[r²SCAN] tetragonal Sr2MgCu3Ge4 (space group P-4m2): C11 = 115 GPa, C12 = 37.2 GPa, C13 = 54.3 GPa, C33 = 115 GPa, C44 = 45.9 GPa, C66 = 38.4 GPa
[r²SCAN] beta-NiZn (space group Pm-3m): C11 = 186 GPa, C12 = 163 GPa, C44 = 123 GPa
[r2SCAN+rVV10] P2Se3 (space group P21/c): C44 = 10.6 GPa, C55 = 30.0 GPa, C66 = 3.8 GPa, C15 = -1.4 GPa, C25 = 2.1 GPa, C35 = -1.2 GPa
[r²SCAN] tetragonal PdAl4Ge (space group I41/amd): C11 = 123 GPa, C12 = 80.1 GPa, C13 = 78.3 GPa, C33 = 144 GPa, C44 = 61.3 GPa, C66 = 56.4 GPa
[r²SCAN] monoclinic Sm2OS2 (space group P21/c): C44 = 46.9 GPa, C55 = 36.1 GPa, C66 = 53.9 GPa, C15 = -10.4 GPa, C25 = -1.8 GPa, C35 = -4.5 GPa
[r²SCAN] tetragonal Ir3AuZn4 (space group I4/mmm): C11 = 335 GPa, C12 = 109 GPa, C13 = 177 GPa, C33 = 259 GPa, C44 = 108 GPa, C66 = 33.2 GPa
[r2SCAN+rVV10] trigonal Mg5MnSb4 (space group P3m1): C11 = 83.1 GPa, C12 = 41.2 GPa, C13 = 24.5 GPa, C33 = 89.6 GPa, C44 = 17.9 GPa, C14 = -4.5 GPa
[r²SCAN] monoclinic Ba2PdAu (space group P21/m): C46 = 0.2 GPa